Calculations on C$_{9}$H$_{11}$Cl$_{3}$N$_{6}$Pt (P2$_{1}$/m) with r²SCAN+rVV10 yield a distance to the convex hull of 304 meV per atom, a cohesive energy of the solid of 4.56 eV/atom, a D$_{calc}$ of 2.45 g/cm³ and a formation energy with SOC of -0.100 eV/atom.
Calculations on ULa₃Rb₄Te₈ (R3̄m) with r²SCAN+rVV10 yield a distance to the convex hull of 0.0 meV per atom, a cohesive energy of the solid of 4.25 eV/atom, a D$_{calc}$ of 5.22 g/cm³ and a formation energy with SOC of -1.604 eV/atom.